With HSE06, we obtain for a random alloy of Ca0.5Sr0.5SnO3 (space group Pnma) a bandgap calculated with spin–orbit coupling (SOC) of 3.82 eV, a computed minimum vertical gap between the valence and conduction bands of 4.01 eV and a computed band gap bowing parameter of 0.16 eV.